## PdNi<sub>2</sub>Si (space group No. 63)
r2SCAN results
magnetic moment: 0.00 μB/formula unit

## UCr<sub>2</sub>O<sub>6</sub> (space group No. 162)
r2SCAN+U results
magnetic moment per formula unit: 0.00 μB

## SrMn5O6 (space group P31m)
r2SCAN+U results
magnetic moment per formula unit: 0.00 μB

## CrCu<sub>2</sub>Cs<sub>2</sub>Te<sub>4</sub> (space group No. 12)
HSE06 results
net moment: 2.79 μB/formula unit

## Co<sub>3</sub>Ni<sub>2</sub>Te<sub>8</sub> (space group No. 164)
r2SCAN results
net moment per formula unit: 0.00 μB

## TaCuRb<sub>2</sub>S<sub>4</sub> (space group No. 70)
HSE06 results
total magnetic moment: 0.00 μB per formula unit

## A15 AuZr<sub>3</sub>
LAK results
magnetic moment per formula unit: 0.00 μB

## FeGdRbO<sub>3</sub> (space group No. 11)
r2SCAN+U results
total magnetic moment per formula unit: 0.00 μB

## EuGe (space group No. 63)
PBE results
magnetic moment per formula unit: 7.13 μB

## Cd<sub>3</sub>MnO<sub>4</sub> (space group No. 47)
AM05 results
net magnetic moment: 0.00 μB/formula unit

## Ga<sub>2</sub>KF<sub>6</sub> (space group No. 225)
r2SCAN results
net moment per formula unit: 0.00 μB

## LaNiO3 (space group R-3c)
r2SCAN results
total magnetic moment: 1.0 μB per formula unit

## TiZrMn<sub>2</sub>O<sub>6</sub> (space group No. 146)
LDA results
magnetic moment: 0.00 μB/formula unit

## La2Rh5Cu5 (space group Cmmm)
r2SCAN results
magnetic moment: 0.00 μB/formula unit

## BeMgAg<sub>2</sub>Li<sub>2</sub>Si<sub>2</sub>S<sub>8</sub> (space group No. 1)
r2SCANh results
magnetic moment: 0.00 μB per formula unit

## Mg3Pt2AuH3 (space group Pmmm)
r2SCAN results
total moment μ<sub>tot</sub>: 0.00 μB per formula unit

## CsBiO3 (space group Pm-3m)
r2SCAN results
remark: the magnetic order is undecided
total magnetic moment: 0.21 μB per formula unit

## SnIn<sub>2</sub>ZnAs<sub>4</sub> (space group No. 121)
r2SCAN results
net magnetic moment: 0.00 μB/formula unit

## RbSiF<sub>5</sub> (space group No. 46)
PBE0 results
total spin moment per formula unit: 0.00 μB

## stannite HgCu<sub>2</sub>SiTe<sub>4</sub>
r2SCAN+rVV10 results
total magnetic moment: 0.00 μB/formula unit

## AgCsCl<sub>2</sub> (space group No. 122)
r2SCAN results
net moment per formula unit: 0.00 μB

## Zr2Ta2CoIrSi4 (space group C222)
MGGAC results
remark: another spin order may be lower
net magnetic moment: 1.94 μB per formula unit

## Sc<sub>3</sub>SrAs<sub>3</sub> (space group No. 129)
r2SCAN results
remark: the magnetic order is undecided
total spin moment: 0.35 μB/formula unit

## RuZn<sub>4</sub>O<sub>6</sub> (space group No. 167)
v2-sregTM results
remark: another spin order may be lower
net magnetic moment: 2.01 μB/formula unit